Simulation summary

r2SCAN meta-GGA predicts that the NiSi₂/Si(110) metal-semiconductor junction, with As segregated at the interface has an interface energy per unit area of 0.82 J m⁻².
r2SCAN+rVV10 gives triclinic C₁₄H₁₁BrClNO in P-1 a principal EFG component Vzz at the Cl site of 35.1 ×10²¹ V/m², an asymmetry parameter η of the Cl EFG tensor of 0.10, a magnitude of the Cl quadrupole coupling constant of 69.4 MHz and a highest Cl NQR frequency of 34.8 MHz.
r2SCAN+rVV10 predicts that rhombohedral Cs₃Pm₃PaS₈ in R-3m has a magnitude of the Pa spin magnetic moment with spin-orbit coupling, excluding 4f moments of 0.88 μ_B and a net non-4f spin moment including spin–orbit interaction of 0.95 μB per formula unit.
r2SCAN meta-GGA predicts that cubic Ba₂ThTcO₆ in Fm-3m has an electron effective mass mn* (density of states) of 2.1 m0, an effective density of states in the conduction band at room temperature of 7.5e+19 per cm³, an energy of the next same-spin conduction band above the lowest conduction band of 0.49 eV, a hole effective mass of 1.8 m0, an effective hole mass for density of states calculations of 3.0 m0 and an effective density of states in the valence band at room temperature of 1.3e+20 per cm³.
PET-OMat-S (machine-learned potential) predicts that monoclinic NaHSe in P2₁/m has a lowest zone-center optical phonon frequency (negative if imaginary) of 50.03 cm^-1.
vdW-DF3-opt1 predicts that tetragonal WRh₂Cu in I4/mmm has a calculated bandgap of 0.0 eV.
r2SCAN meta-GGA predicts that tetragonal Mg₄Ag₅Sn in P4/mmm has an unscreened Drude plasma frequency ħω_p of 6.45 eV, a minimum principal-axis bare plasma energy ħω_p,min of 4.96 eV, a lowest bulk plasmon energy of 9.08 eV, a quasi-static Q_LSPR (−ε1/ε2) at 633 nm of 0.90, an opaque-surface solar absorptance α_sol of 21 % and a visible light transmission (VLT) through a 10 nm film of 19 %.
r2SCAN+rVV10 predicts that Zr(0001) on a NaF(001) (rock salt structure) substrate (remark: this method failed a lab check: a work of adhesion's change between two substrates) has a separation work of 0.48 J m⁻², a metal–substrate work of adhesion Wa (not exceeding 2σ_metal) of 0.48 J m⁻² and an angle of contact of 139 degrees.